Computed values

* Ti10Zn8GaGe (space group I4/mmm): HSE06 density of states within about 0.4 eV of the Fermi level 0.669 states/eV per atom
* TaWCo9Cu (space group R3m), Zr substituting for Ta, 1 in 4: PBEsol density of states within about 0.4 eV of the Fermi level 1.088 states/eV per atom, spin polarisation near the Fermi level -45.02 %, net spin moment of the cell 33.58 μB, largest spin moment on one atom 1.318 μB
* Ti8Nb2C7N (space group P1), close pair: PBEsol density of states within about 0.4 eV of the Fermi level 0.378 states/eV per atom, interaction energy of the pair (negative for attraction) 0.032 eV
* NbW2MoCo8 (space group P-4m2), vanadium atom occupying a tungsten lattice site, 1 in 4: PBEsol density of states within about 0.4 eV of the Fermi level 1.574 states/eV per atom, spin polarisation near the Fermi level -8.35 %, net spin moment of the cell 5.207 μB, largest spin moment on one atom 0.359 μB
* Nb2Ni2GeSi (space group P4mm), Ti(Nb) (next to 4 Ge, 4 Nb, 4 Ni and 1 Si), 1 in 8: r2SCAN density of states within about 0.4 eV of the Fermi level 0.695 states/eV per atom
* TaW4MoN6 (space group P-6m2): PBEsol density of states within about 0.4 eV of the Fermi level 0.473 states/eV per atom
* Pb3ZnSn2Te6 (space group Amm2), on the lattice of Pb3CdSn2Te6: rev-vdW-DF2 density of states within about 0.4 eV of the Fermi level 0.184 states/eV per atom
* Cu2CoS3 (space group Pmmn): PBEsol density of states within about 0.4 eV of the Fermi level 0.665 states/eV per atom
* Ti3MoC3 (space group Cmcm), S substituting for C (site 2 of 2), 1 in 12: PBEsol density of states within about 0.4 eV of the Fermi level 0.430 states/eV per atom
* PdAu (space group R-3m), 4 + 4 superlattice: r²SCAN-L density of states within about 0.4 eV of the Fermi level 0.835 states/eV per atom
* Ag2FeSiS4 (space group Pc), neutral S vacancy (site 3 of 4), 32-atom cell: PBEsol density of states within about 0.4 eV of the Fermi level 0.351 states/eV per atom, spin polarisation near the Fermi level -91.92 %, net spin moment of the cell 16 μB, largest spin moment on one atom 3.167 μB
* Y8GeAs4S3 (space group R-3m), V(Y)^0 (next to 3 As, 1 Ge and 2 S), 32-atom cell: r²SCAN+SOC density of states within about 0.4 eV of the Fermi level 0.206 states/eV per atom
* Mg2RuSn (space group P63/mmc), Mg(Ru)^0, 32-atom cell: r²SCAN+rVV10 (remark: doubtful: the average over energy may be far from the value at the Fermi level itself, and can even change the other way) density of states within about 0.4 eV of the Fermi level 0.505 states/eV per atom
* BaAu3Si (space group I4mm), V(Au)^0 (9-fold site), 25-atom cell: HSE06 density of states within about 0.4 eV of the Fermi level 0.310 states/eV per atom
* GdLaO2 (space group C2/m): PBEsol+SOC density of states within about 0.4 eV of the Fermi level 0.544 states/eV per atom, largest spin moment on one atom 6.649 μB, largest orbital moment on one atom, in size 0.090 μB
* MgPd4In3 (space group I4/mmm), V(Mg)^0, 32-atom cell: r2SCAN density of states within about 0.4 eV of the Fermi level 0.357 states/eV per atom
* nickel diantimonide (space group Pa-3), V(Sb)^0, 24-atom cell: AM05 density of states within about 0.4 eV of the Fermi level 0.475 states/eV per atom
* Au4In3Sb (space group Cmmm): r2SCAN density of states within about 0.4 eV of the Fermi level 0.397 states/eV per atom
* Ba3SrPt3 (space group R-3), Sr(i)^0, 28-atom cell: r²SCAN+rVV10+SOC density of states within about 0.4 eV of the Fermi level 0.495 states/eV per atom
* TiV2Mo (space group Immm): mBEEF density of states within about 0.4 eV of the Fermi level 1.337 states/eV per atom
* HfTa4Nb2C7 (space group P-1), V(Nb)^0, 28-atom cell: optB88-vdW density of states within about 0.4 eV of the Fermi level 0.258 states/eV per atom
* Mn2Pd3Ag4Au2 (space group C2/m), spins alternating (001) planes: SCAN+rVV10 density of states within about 0.4 eV of the Fermi level 0.354 states/eV per atom, largest spin moment on one atom 4.247 μB
* FeSn2 (space group Fmmm): PBEsol density of states within about 0.4 eV of the Fermi level 0.546 states/eV per atom, largest spin moment on one atom 1.661 μB [measured: FeSn2 (tetragonal, I4/mcm): ordered moment = 1.6 μB (for Fe, neutron diffraction)]
* FeRuPt2 (space group P4/mmm): PBEsol+SOC density of states within about 0.4 eV of the Fermi level 1.151 states/eV per atom, largest spin moment on one atom 2.858 μB, largest orbital moment on one atom, in size 0.070 μB